Calculated properties

Compound; Symmetry; Theory; Result
Ba2Ca3Gd2Te8; P2; r²SCAN+rVV10; "maximum local magnetic moment 7.04 μ_B; magnetisation μ0M 0.00 T; energy by which FM order is favored over the best competing order -5 meV per magnetic atom"
Na4Mn4P3N; C2/m; r²SCAN; "maximum local magnetic moment 3.41 μ_B; magnetisation μ0M 0.00 T; energy by which FM order is favored over the best competing order -573 meV per magnetic atom"
CsCr3O8; P-3m1; r²SCAN; "maximum local magnetic moment 2.20 μ_B; magnetisation μ0M 0.00 T; energy by which FM order is favored over the best competing order -20 meV per magnetic atom"
V2H2O; C2/m; r²SCAN; "maximum local magnetic moment 1.69 μ_B; magnetisation μ0M 0.00 T"
LiGdTl; P6_3/mmc; GGA-PBE; "maximum local magnetic moment 7.18 μ_B; magnetisation μ0M 1.19 T; absolute value of the spin polarization at EF 16 %; energy by which FM order is favored over the best competing order 20 meV per magnetic atom"
Y2Co15Al2; R-3m; r²SCAN; "maximum local magnetic moment 1.83 μ_B; magnetisation μ0M 1.12 T; absolute value of the spin polarization at EF 46 %"
MnFe2As; Fm-3m; GGA-PBE; "maximum local magnetic moment 2.61 μ_B; magnetisation μ0M 1.01 T; absolute value of the spin polarization at EF 94 %; energy by which FM order is favored over the best competing order 21 meV per magnetic atom"
ThCoH4; P21/m; r²SCAN; "maximum local magnetic moment 0.85 μ_B; magnetisation μ0M 0.00 T; absolute value of the spin polarization at EF 0.0 %; energy by which FM order is favored over the best competing order -35 meV per magnetic atom"